* Zr2SeTe3 (Pm): r2SCAN+D3(BJ) unit cell volume 363.6 Å³, number of atoms in the cell 12
* Sb4SeTe5 (C2/m): r2SCAN+D4 unit cell volume 643.9 Å³, number of atoms in the cell 20, volume per atom 32.20 Å³